First-principles data

According to DFT-r2SCAN, Nb1 O7 Y3 (space group Cmcm, orthorhombic) has a cell volume V (Z = 4) of 574.0 Å³.

At the PET-OMat-S (machine-learned potential) level, Al1 Cu1 Hf2 (space group P4/mmm, tetragonal) shows a cell volume V of 70.96 Å³, a number of atoms in the cell of 4 and a volume per atom of 17.74 Å³.

According to vdW-DF2, germanium selenide (GeSe) (space group I4/mmm, tetragonal) has a cell volume V of 232.6 Å³ and a number of atoms in the cell of 8.

According to rVV10, indium hydroxide (In(OH)3) (space group R-3, rhombohedral) has a cell volume V (hexagonal axes) of 786.2 Å³ and a number of atoms in the cell of 84.

According to GAM, Mg3 N1 Sb1 (space group Pm-3m, cubic) has a cell volume V (Z = 1) of 85.17 Å³.

According to DFT-r2SCAN, Sr2AsBr (space group R-3m) has a cell volume V (hexagonal axes) of 399.1 Å³ and a number of atoms in the cell of 12.

According to PET-OMAD-S (machine-learned potential), ditantalum silicide (Ta2Si) (space group I4/mcm, tetragonal) has a cell volume V of 189.8 Å³ and a number of atoms in the cell of 12.

At the DFT-PBEsol level, TaMnPd2 (space group I4/mmm) (remark: not the ground state) shows a cell volume V of 115.8 Å³ and a number of formula units Z of 2.

According to MS0, CaB6 (space group Pm-3m) has a cell volume V of 70.79 Å³ and a number of formula units Z of 1.

At the DFT-r2SCAN level, beta-Ta3Ge shows a cell volume V (32 atoms) of 552.0 Å³ and a volume per atom of 17.25 Å³.

At the DFT-HSE06 level, Ag1 Al2 Ni1 (space group Fm-3m, cubic) shows a cell volume V of 222.7 Å³ and a number of formula units Z of 4.

At the DFT-r2SCAN level, As2 Ga1 Ni7 (space group I4/mmm, tetragonal) shows a cell volume V (Z = 2) of 246.5 Å³.

According to r²SCAN+rVV10, CsCl-type uranium antimonide has a cell volume V (Z = 1) of 52.22 Å³.

According to DFT-r2SCAN, In3 S1 Se3 (space group R-3m, rhombohedral) has a cell volume V (hexagonal axes) of 1124 Å³ and a number of atoms in the cell of 42.

At the DFT-PBEsol level, orthorhombic tridymite (silica) (space group C2221, orthorhombic) shows a cell volume V (24 atoms) of 366.0 Å³.

At the optPBE-vdW level, Cs3 Rb1 S2 (space group P-4m2, tetragonal) shows a cell volume V of 266.0 Å³, a number of formula units Z of 1 and a volume per atom of 44.33 Å³.

At the SevenNet-0 (machine-learned potential) level, LaScO3 (space group P63/mmc) shows a cell volume V (10 atoms) of 153.2 Å³ and a volume per atom of 15.32 Å³.

At the r²SCAN+U level, Rb2VO3 (space group Cmcm) shows a cell volume V of 408.7 Å³ and a number of atoms in the cell of 24.

At the DFT-PBEsol level, PbCdZn2Se4 (space group P3m1) shows a cell volume V of 216.3 Å³ and a number of atoms in the cell of 8.

According to DFT-r2SCAN, Ba1 Bi12 Os4 (space group Im-3, cubic) has a cell volume V of 938.1 Å³ and a number of atoms in the cell of 34.

At the r²SCAN+D3(BJ) level, As2 Hf1 Ir2 Zr1 (space group P-4m2, tetragonal) shows a cell volume V of 112.6 Å³ and a number of formula units Z of 1.

At the OFR2 level, As2 Cs3 Na3 (space group R-3m, rhombohedral) shows a cell volume V (hexagonal axes) of 946.0 Å³ and a number of formula units Z of 3.

At the DFT (LDA) level, Li3 Zn1 (space group P4/mmm, tetragonal) shows a cell volume V (Z = 1) of 63.33 Å³.

At the DFT-r2SCAN level, GaAl3As2Bi2 (space group Cm) shows a cell volume V (16 atoms) of 435.5 Å³.

At the DFT-r2SCAN level, Ca1 Cr1 F6 In1 (space group P312, trigonal) shows a cell volume V of 157.1 Å³ and a number of formula units Z of 1.

According to MACE-MPA-0+D3(BJ) (machine-learned potential), In1 O3 P1 (space group Cmc21, orthorhombic) has a cell volume V (Z = 4) of 275.7 Å³.

According to PET-OMAD-S (machine-learned potential), Cs2MgPbTe4 (space group I-42m) has a cell volume V (16 atoms) of 611.1 Å³.

According to DFT-r2SCAN, orthorhombic MnCoSi (space group Pnma) has a cell volume V (Z = 4) of 144.2 Å³.

At the r²SCAN+D3(BJ) level, Ge1 P1 Te3 (space group R-3, rhombohedral) (remark: doubtful: it relaxed to a cell whose proportions differ from the given one's by over 8%) shows a cell volume V (hexagonal axes) of 955.6 Å³ and a number of formula units Z of 6.

According to r²SCAN+rVV10, Cl8 Cu2 Tc1 Tl1 (space group P-1, triclinic) has a cell volume V of 293.2 Å³ and a number of formula units Z of 1.

At the DFT (LDA) level, VCr2 (space group Fd-3m) shows a cell volume V of 285.5 Å³ and a number of formula units Z of 8.

At the DFT-r2SCAN level, Ga5 Rh6 Ta1 (space group Cmmm, orthorhombic) shows a cell volume V (Z = 2) of 336.0 Å³.